Calculated properties

Task: estimate the PBEsol+DMFT result for SrCuO2 (P4/mmm) (on the lattice of CaCuO2).
Answer: electronic specific heat coefficient Cel/T 2.944 mJ/(mol K²)

Task: estimate the PBEsol+DMFT result for In5ScTi4 (P4/mmm, No. 123).
Answer: electronic specific heat coefficient Cel/T 32.88 mJ/(mol K²)

Q: What does PBEsol+DMFT give for CaRhFeP2 (F222)?
A: The electronic specific heat coefficient Cel/T is 11.245 mJ/(mol K²).

Task: estimate the PBEsol+DMFT result for C2TaTi (P4/mmm, No. 123).
Answer: electronic specific heat coefficient Cel/T 2.896 mJ/(mol K²)

Task: estimate the PBEsol+DMFT result for Cu2NiSe4Si (Fmm2, No. 42).
Answer: electronic specific heat coefficient Cel/T 27.632 mJ/(mol K²)

Q: What does PBEsol+DMFT give for GeTeTi (P4/nmm, No. 129)?
A: The electronic specific heat coefficient Cel/T is 1.590 mJ/(mol K²).

Task: estimate the PBEsol+DMFT result for ZrNbTa2Ge2 (P4mm).
Answer: electronic specific heat coefficient Cel/T 6.882 mJ/(mol K²)

Q: What does PBEsol+DMFT give for BiIn3Ni2 (Fmm2, No. 42)?
A: The electronic specific heat coefficient Cel/T is 8.952 mJ/(mol K²).

Task: estimate the PBEsol+DMFT result for Rh3Zn2Al (Cmmm).
Answer: electronic specific heat coefficient Cel/T 5.112 mJ/(mol K²)

Q: What does PBEsol+DMFT give for Ga4HfV2 (I4/mmm, No. 139)?
A: The electronic specific heat coefficient Cel/T is 6.622 mJ/(mol K²).

Task: estimate the PBEsol+DMFT result for MgTiZn (P4/nmm).
Answer: electronic specific heat coefficient Cel/T 5.478 mJ/(mol K²)

Task: estimate the PBEsol+DMFT result for Cu2Co8Ni (C2/m).
Answer: electronic specific heat coefficient Cel/T 219.1 mJ/(mol K²)

Task: estimate the PBEsol+DMFT result for CoPt3Ni3 (Imm2).
Answer: electronic specific heat coefficient Cel/T 101.29 mJ/(mol K²)

Task: estimate the PBEsol+DMFT result for ordered Nb0.25Ta0.75 (Immm, No. 71) (8 GPa).
Answer: electronic specific heat coefficient Cel/T 2.993 mJ/(mol K²)

Q: What does PBEsol+DMFT give for ordered Ba1.5Sr0.5CuO2Se (I4mm, No. 107)?
A: The electronic specific heat coefficient Cel/T is 6.042 mJ/(mol K²).

Task: estimate the PBEsol+DMFT result for WNb2Al (P4/mmm).
Answer: electronic specific heat coefficient Cel/T 7.896 mJ/(mol K²)